formula	space group	theory	calculated band gap [eV]
SbAlCl₆	C2/m, monoclinic	GW (G0W0@r2SCAN)	6.10
ordered Hg₀.₂₅Cd₀.₇₅In₂Se₄	P4̄, tetragonal	DD-r2SCANH with spin-orbit coupling	1.90
Cr₂Li₆O₇	P1̄, triclinic	HSE06	2.68
BiYF₆	Fm3̄m, cubic	HSE06	6.93
Nb₂FeNiLaCa₂SrO₁₂	Cc, monoclinic	HSE06	3.04
Zr₃SrBaO₈	Cm, monoclinic	HSE06	5.51
NbBa₂SbO₆	Pmmn, orthorhombic	HSE06	3.16
CrIn₂MnO₆	P1, triclinic	HSE06	2.57